Computed values

| Formula | Space group | Functional | Result |
|---|---|---|---|
| SrLu$_{2}$ZnO$_{5}$ | Immm, No. 71 | HSEsol | unit cell volume 227.5 Å³; number of atoms in the cell 18; volume per atom 12.64 Å³ |
| Cu4SnSb | P4mm | DFT (LDA) | volume of the conventional unit cell 90.94 Å³; number of atoms in the cell 6; volume per atom 15.16 Å³ |
| TaTiC | Cm, No. 8 | SCAN+rVV10 | cell volume V 238.6 Å³; number of formula units Z 6 |
| TlAgSe | P4/nmm, No. 129 | hybrid DFT (HSE06) | unit cell volume 160.8 Å³; number of atoms in the cell 6 |
| TaCr$_{3}$Si$_{4}$ | R3, No. 146 | revPBE | unit cell volume (hexagonal axes) 319.9 Å³; number of atoms in the cell 24; volume per atom 13.33 Å³ |
| CaLiBi | P4/nmm, No. 129 | RPBE+D3 | volume of the conventional unit cell 161.4 Å³; number of atoms in the cell 6; volume per atom 26.90 Å³ |
| Al2AsSb | Cm | PET-OMat-S (machine-learned potential) | volume of the unit cell 214.4 Å³; number of formula units Z 2 |
| Ba$_{3}$Al$_{2}$Si$_{2}$ | Immm, No. 71 | DFT (PBEsol) | cell volume V 422.6 Å³; number of formula units Z 2 |
| tungsten digermanide (WGe$_{2}$) | P6$_{2}$22, No. 180 | CHGNet 0.3.0 (machine-learned potential) | cell volume V (9 atoms) 139.6 Å³; volume per atom 15.51 Å³ |
| CuTlSi$_{2}$P$_{4}$ | I$\bar{4}$, No. 82 | hybrid DFT (HSE06) | conventional cell volume 317.3 Å³; number of atoms in the cell 16; volume per atom 19.83 Å³ |
| Fe2Co3Al | P-3m1 | DFT (r2SCAN) | unit cell volume (Z = 1) 68.16 Å³ |
| Pd$_{7}$Pb | Fm$\bar{3}$m, No. 225 | BEEF-vdW | volume of the conventional unit cell (32 atoms) 537.1 Å³ |
| BaPbW$_{2}$O$_{8}$ | I$\bar{4}$, No. 82 | PET-MAD-S 1.6 (machine-learned potential) | unit cell volume (Z = 2) 381.2 Å³; volume per atom 15.88 Å³ |
| rock-salt lanthanum monoselenide | Fm$\bar{3}$m, No. 225 | DFT (PBEsol) | cell volume (Z = 4) 218.1 Å³ |
| Li2AgP | F-43m | hybrid DFT (HSE06) | cell volume V 228.3 Å³; number of atoms in the cell 16 |
| RbHfAsS | R3m, No. 160 | r²SCANh | volume of the conventional unit cell (hexagonal axes) 307.4 Å³; number of formula units Z 3; volume per atom 25.62 Å³ |